Simulation summary

compound	space group	system	functional	site-exchange energy for two neighboring atoms [eV]
Y3Ru4Si12	Cmce	Ru and Si on each other's sites, charge: 0	DFT-r2SCAN	2.64
LaNiP	P6_3/mmc	La/Ni site exchange, charge: 0	DFT-r2SCAN	5.83
α-BaHf(PO4)2	-	Ba/Hf site exchange, charge: 0	DFT-r2SCAN	4.59
Mg2Rh5AlB2	P4/mbm	Al/Mg site exchange, charge: 0	DFT-r2SCAN	1.23